Computed values

With DFT-r2SCAN, we obtain for NiCu [Pnma] a field gradient Vzz (Ni) of -1.41 ×10²¹ V/m², a field gradient's asymmetry (Ni) of 0.58, a quadrupole coupling size (Ni) of 5.51 MHz, a highest NQR line (Ni) of 2.91 MHz, a field gradient Vzz (Cu) of 0.58 ×10²¹ V/m² and a field gradient's asymmetry (Cu) of 0.61.

Calculations on 2H-MoSe2 [P63/mmc] with r2SCAN+rVV10 yield a distance to the next valence band of 0.32 eV.

Calculations on KTlAg2Cl6 [R3] with r2SCAN+rVV10 yield a nearest neighbours (Tl–Cl) of 2.62 Å, a nearest neighbours (Ag–Cl) of 2.67 Å and a nearest neighbours (K–Cl) of 2.99 Å.

Calculations on YInPt2O7 [Imma] with DFT-HSE06 yield a mean electron effective mass of 1.52 electron masses.